DFT results

ZrRh₂Au (P4/mmm) was studied in rev-vdW-DF2, where its softest optical mode frequency at q = 0 (negative if unstable) equals 123.1 cm^-1.
Within HSE06+SOC, negative charge carriers (e⁻) in LaAgO₃ (Pbcm) is found to have a thermoelectric power (TEP) at 900 K with doping of 1e+18 per cubic centimetre of -824 μV/K, a thermoelectric power (TEP) at 900 K with doping of 1e+19 per cubic centimetre of -625 μV/K, a thermoelectric power (TEP) at 900 K with doping of 1e+20 per cubic centimetre of -427 μV/K and a thermoelectric power (TEP) at 900 K with doping of 1e+21 per cubic centimetre of -234 μV/K.
Ba₃CuAu₃ (Imm2) was studied in r2SCAN, where its elastic constant C11 equals 56.3 GPa, its elastic constant C12 equals 29.0 GPa, its elastic constant C13 equals 22.2 GPa, its elastic constant C22 equals 60.1 GPa, its elastic constant C23 equals 25.3 GPa and its elastic constant C33 equals 44.8 GPa.
Within PBEsol, TaRhCu3Ni (R3m) is found to have an average DOS within approximately ±0.4 eV of the Fermi level of 0.609 states/eV per atom, a shear modulus (VRH average) of 99.75 GPa, an E_Hill of 261.5 GPa, a highest phonon frequency at q = 0 for the cell used in the calculation of 415.1 cm^-1, a mixing energy relative to TaRhNi₄ and TaRhCu₄ in the F-43m structure of 12.10 meV per atom and a ν_VRH of 0.311.